Simulation summary

Task: estimate the r²SCAN+rVV10 shifted to the HSE06 gap result for CsCu2SbCl6 (R-3, rhombohedral).
Answer: direct absorption onset at α = 1 μm⁻¹ 3.51 eV, computed offset of the absorption onset above the band gap 0.19 eV, direct absorption onset at α = 10 μm⁻¹ 3.66 eV, α at 589 nm (direct transitions only) 0.00 per μm and ideal solar cell efficiency for a 0.5 μm thick absorber with direct absorption only 1.1 %

Task: estimate the r²SCAN shifted to the HSE06 gap result for SrCuF5 (C2/c, monoclinic).
Answer: direct absorption onset at α = 1 μm⁻¹ 3.54 eV, computed offset of the absorption onset above the band gap 0.06 eV, direct absorption onset at α = 10 μm⁻¹ 3.55 eV, α at 589 nm (direct transitions only) 0.00 per μm and ideal solar cell efficiency for a 0.5 μm thick absorber with direct absorption only 1.0 %